Simulation summary

compound, symmetry, functional, result
Ag3AlP2, "I-42d, no. 122", r²SCAN+rVV10, cell volume (24 atoms) 432.7 Å³; volume per atom 18.03 Å³
Na5Fe4(O2)(PO4)5, "C2, no. 5", r²SCAN+U, unit cell volume (Z = 2) 967.7 Å³; volume per atom 13.44 Å³
Sb3Ga3P2As4, P3m1, PBEsol, volume of the unit cell (12 atoms) 317.9 Å³
chalcocyanite (CuSO4), -, revTPSS, cell volume 279.6 Å³; number of atoms in the cell 24
TiFeAs, "P-62m, no. 189", r2SCAN, cell volume V 119.9 Å³; number of atoms in the cell 9; volume per atom 13.32 Å³
ordered Cd0.75Zn0.25Se0.5Te0.5, "R3m, no. 160", Stillinger-Weber (force field), cell volume V (hexagonal axes) 704.4 Å³; number of atoms in the cell 24
Hf2Zr2Co4ZnCd, "C2, no. 5", r2SCAN, unit-cell volume 320.4 Å³; number of formula units Z 2
Ba6SnO8, Fm-3m, LDA, cell volume V (60 atoms) 1202 Å³; volume per atom 20.04 Å³
MgAu4Bi5, C2/m, r²SCAN+rVV10, cell volume (Z = 2) 528.6 Å³; volume per atom 26.43 Å³
K2TiRuO6, "Fm-3m, no. 225", PBEsol, conventional cell volume (40 atoms) 461.5 Å³
Sc2Ir3In2, R3m, HSE06, "unit cell volume (hexagonal axes, Z = 3) 386.3 Å³; volume per atom 18.40 Å³"
RuAl5, "I4/mcm, no. 140", r2SCAN, unit cell volume 396.7 Å³; number of formula units Z 4; volume per atom 16.53 Å³
Ti10Mn7C2, "I4/mmm, no. 139", r2SCAN, volume of the unit cell 508.1 Å³; number of atoms in the cell 38
NaAlTe2, "P-4m2, no. 115", PBEsol, volume of the conventional unit cell 135.1 Å³; number of formula units Z 1; volume per atom 33.79 Å³
ordered MgSnS1.5Se0.5, "Cm, no. 8", SevenNet-l3i5 (machine-learned potential), unit cell volume 362.8 Å³; number of atoms in the cell 16
CaWO4, "P2/c, no. 13", PET-MAD-S 1.6 (machine-learned potential), conventional cell volume 151.5 Å³; number of atoms in the cell 12